Calculated properties

compound; space group; method; Fermi-level DOS projected onto Ag 4d orbitals (per eV per Ag atom); Fermi-level DOS projected onto Sr 4d orbitals (per eV per Sr atom); Fermi-level DOS projected onto Te 5s orbitals (per eV per Te atom); Fermi-level DOS projected onto Te 5p orbitals (per eV per Te atom); Fermi-level DOS projected onto S 3p orbitals (per eV per S atom)
SrAgTe2S4; I-42m; r2SCAN; 0.045; 0.014; 0.014; 0.54; 0.14